Calculated properties

| Formula | Symmetry | Method | Elastic shear modulus [GPa] | Young's modulus [GPa] | Negative ratio of transverse to axial strain | Density ρ [g/cm³] | Inverse volume compressibility [GPa] | Elastic anisotropy index Aᵁ |
|---|---|---|---|---|---|---|---|---|
| Zr3Pd4Si4 | Immm | DFT-r2SCAN | 92.8 | 236 | 0.27 | 7.59 | 174 | 0.09 |
| Cu3In7 | Im-3m | DFT-r2SCAN | 14.3 | 39.9 | 0.40 | 7.89 | 64.6 | 0.22 |